Compound  Symmetry  System  Theory  Remark  Result
delta-WO₃  -  point defect Sᵢ  r2SCAN, against HSE06's band edges  -  depth ΔE of the deepest defect level from the closer of E_c and E_v 0.32 eV
HgAg₂GeTe₃S  Cm  point defect Ti_Ag  r2SCAN+rVV10, against HSE06's band edges  -  depth ΔE of the deepest defect level from the closer of E_c and E_v 0.37 eV; photon energy ħω_max at the maximum of the defect emission band 0.22 eV; classical barrier for nonradiative carrier capture 0.07 eV
smithsonite (ZnCO₃)  R3̄c  point defect Hᵢ  r2SCAN+rVV10, against HSE06's band edges  -  depth ΔE of the deepest defect level from the closer of E_c and E_v 2.66 eV; E_C − E_D 2.66 eV; E_A − E_V 3.20 eV; formation energy of H_i⁺ at the VBM -1.12 eV
BiAs₃O₆  Pc  point defect Ge_As  r2SCAN+rVV10, against HSE06's band edges  relaxed again to a b axis 8% shorter than its try's  depth ΔE of the deepest defect level from the closer of E_c and E_v 1.96 eV; E_C − E_D 2.37 eV; E_A − E_V 1.96 eV
Ag2Ga2Te3Se  C2  Zn on Ga's site  a hydrogen-like model (on r2SCAN+rVV10's band mass)  a hydrogen-like estimate  depth ΔE of the deepest defect level from the closer of E_c and E_v 0.03 eV; dopant acceptor ionization energy E_A − E_V 0.03 eV
MgHgSeS  R3m  interstitial H  r2SCAN+rVV10, against HSE06's band edges  -  depth ΔE of the deepest defect level from the closer of E_c and E_v 0.03 eV; E_C − E_D 0.03 eV; E_A − E_V 1.21 eV; formation energy of H_i⁺ at the VBM 0.57 eV